## Pd5Pt (Cmmm)
r2SCAN results
states at the Fermi level per eV per atom of its element (Pd 4d): 1.34
states at the Fermi level per eV per atom of its element (Pt 5d): 1.47

## La2Ni3RuSn4 (P-4m2)
r2SCAN results
volume: 20.6 Å³/atom

## NaLi2AcAs2 (P-3m1)
r²SCAN shifted to the HSE06 gap results
calculated onset above band gap: 0.47 eV
onset of direct absorption at 10 per μm: 2.02 eV
direct absorption at 589 nm: 13 per μm
efficiency of an ideal solar cell 0.5 μm thick by direct absorption: 18.5 %

## TiPdAuZn (F-43m)
r2SCAN results
volume: 15.4 Å³/atom